We ran r2SCAN on La3NiSi3 (space group Imm2) and found that its La 5d orbital occupancy per atom is 2.2, its barycentre of the filled part of the La 5d band referenced to the Fermi energy is -2.05 eV, its La 4f orbital occupancy per atom is 0.2, its barycentre of the filled part of the La 4f band referenced to the Fermi energy is -1.51 eV, its Ni 3d orbital occupancy per atom is 8.9 and its barycentre of the filled part of the Ni 3d band referenced to the Fermi energy is -1.91 eV. When LiIr(SO4)2 (space group C2/m) is calculated with r2SCAN, the formation energy is -1.38 eV per atom. We ran r2SCAN on ZrSiO4 (space group I41/amd) (at 600 K) and found that its median mean free path of heat carriers is 22 nm, its v_median of heat-carrying phonons is 4.4 km s⁻¹ and its median τ of heat-carrying phonons is 4.3 ps. We ran r2SCAN on electron self-trapping in tetragonal chalcocite (Cu2S) (remark: no self-trapped carrier was found) and found that its polaron self-trapping energy is 0.00 eV. We ran r²SCAN+rVV10 with HSE06 band edges on R-3m B(10-11) on R3m MoS2(0001) and found that its barrier height for holes going from B to MoS2 is 0.57 eV and its barrier height for electrons going from MoS2 to B is 1.21 eV. When CoPd5 (space group P4/mmm) is calculated with r2SCAN (remark: not the ground state), the calculated band-gap energy is 0.00 eV. When a neutral Ni-site vacancy (V_Ni) in NiNbP (space group Pnma) (Ni-rich limit) is calculated with r2SCAN, the ΔEf is 0.85 eV. When Sn2GaMg4 (space group I4/mmm) is calculated with r2SCAN, the volume-normalised absorption cross-section of a small spherical particle in water over 400–700 nm is 10 μm²/μm³ and the volume-normalised absorption cross-section of a small spherical particle in water over 700–1350 nm is 4.2 μm²/μm³. When SrLi2AsH (space group Cmcm) is calculated with PBEsol, the me* is 0.72 mₑ. When Hf2Sb2H (space group P-4m2) is calculated with r2SCAN, the K0 is 60 GPa. We ran r2SCAN on BaSrAsI (space group R3m) (remark: doubtful) and found that its orientationally averaged effective hole mass (harmonic average) is 0.880 mₑ. We ran HSE06 on La2Pd4BiSb3 (space group P-4m2) and found that its calculated band-gap energy is 0.00 eV. When MnFeB2O6 (space group P-1) is calculated with r²SCAN+U, the C24 is 4.2 GPa, the C25 is 6.5 GPa, the C26 is 6.0 GPa, the C34 is -18.1 GPa, the C35 is 1.7 GPa and the C36 is 2.9 GPa. When chalcopyrite SnMgP2 is calculated with r2SCAN, the B/G is 2.13, the speed of sound (longitudinal) is 5.48 km s⁻¹, the vt is 2.94 km s⁻¹, the Debye-averaged speed of sound is 3.29 km s⁻¹, the Debye temperature TD is 334 K and the lower limit of lattice thermal conductivity is 0.74 W/(m·K). When Y vacancy hopping in rhombohedral YOF (ion charge: 3, path: the easiest) is calculated with r²SCAN on a learned potential's paths, the E_mig is 3.24 eV. We ran HISS on ZnCuYMg (space group F-43m) and found that its lowest q = 0 optical phonon frequency ν_opt (minus sign if imaginary) is 95.78 1/cm.